Simulation summary

| Compound | Symmetry | Method | Result |
|---|---|---|---|
| CdNi2AuN | P4/mmm | DFT-r2SCAN | unit cell volume 65.77 Å³; number of formula units Z 1; volume per atom 13.15 Å³ |
| α-RhBi2 | - | DFT-PBE | unit cell volume (Z = 4) 313.5 Å³; volume per atom 26.12 Å³ |
| Mn3FeO8 | R-3m | r2SCAN+U+rVV10 | unit cell volume (hexagonal axes, Z = 3) 373.7 Å³; volume per atom 10.38 Å³ |
| Ba2AlTaO6 | Fm-3m | DFT-HSE06 | unit cell volume 504.0 Å³; number of atoms in the cell 40; volume per atom 12.60 Å³ |
| Al2PSb | P3m1 | DFT-r2SCAN | unit cell volume 98.89 Å³; number of formula units Z 1 |
| K5Pd2As2 | Cmcm | r2SCAN+rVV10 | unit cell volume 1043 Å³; number of formula units Z 4 |
| KNaMg2Si4O10F2 | C2/m | DFT-r2SCAN | unit cell volume 482.6 Å³; number of atoms in the cell 40; volume per atom 12.06 Å³ |
| YAlSi | Cmcm | DFT-PBE | unit cell volume (12 atoms) 236.3 Å³ |
| Bi2GeTe4 | R3m | r2SCAN+rVV10 | unit cell volume (hexagonal axes) 685.4 Å³; number of formula units Z 3; volume per atom 32.64 Å³ |
| hcp Ir | - | GFN1-xTB (tight binding) | unit cell volume (2 atoms) 30.87 Å³ |
| Na3Sr2TaO6 | Fddd | PBE0 | unit cell volume 1367 Å³; number of atoms in the cell 96 |
| VSn2S5Se | P3m1 | r2SCAN+D3(BJ) | unit cell volume 196.8 Å³; number of atoms in the cell 9 |
| Pb2ZrRuO6 | I4/m | DFT-PBEsol | unit cell volume 260.0 Å³; number of formula units Z 2 |
| Ti5Nb4 | Fmmm | r2SCAN+D3(BJ) | unit cell volume (Z = 4) 614.6 Å³ |
| Mn3Fe2Ge3 | P63/mcm | DFT-r2SCAN | unit cell volume (16 atoms) 219.2 Å³; volume per atom 13.70 Å³ |
| TaVW2 | Imm2 | optB86b-vdW | unit cell volume 125.5 Å³; number of atoms in the cell 8 |